Simulation summary

With TASK, we obtain for Ag2CdSiSeS3 [P1] a calculated difference between the minimum direct gap and the fundamental gap with the TASK functional of 0.23 eV.